Computed values

Crystal & Symmetry & Theory & Result \\
\hline
Al$_2$O$_9$Pb$_2$Si$_2$ & Pbcn, orthorhombic & r²SCAN & electron density-of-states effective mass 0.72 m_0; N$_c$ at room temperature 1.5e+19 cm^-3; energy of the next conduction band above the lowest one 0.20 eV; hole effective mass 3.4 m_0; DOS effective mass m*$_{DOS}$ (holes) 4.4 m_0; N$_v$ at room temperature 2.3e+20 cm^-3 \\
Ba$_4$OSb$_2$ & P2$_1$/m, monoclinic & r2SCAN+rVV10 & stiffness coefficient c$_{46}$ -2.9 GPa \\
AlGa$_7$P$_8$ & F-43m, cubic & r²SCAN & modulus of rigidity (G) 57 GPa; E 140 GPa \\
AsLa$_2$Pd$_3$ & Fmmm, orthorhombic & r²SCAN & shortest Pd–As distance 2.49 Å; shortest La–Pd distance 3.18 Å \\